DFT results

[MS-PBEl] (110) Zr₂TiCu surface [P4/mmm, No. 123], 8.7 Å thick: DOS within ~0.2 eV of E_F = 1.266 states/eV per atom
[r²SCAN] Zn₅Al [Cmmm, No. 65]: electric field gradient V_zz at Al = 0.02 ×10²¹ V/m²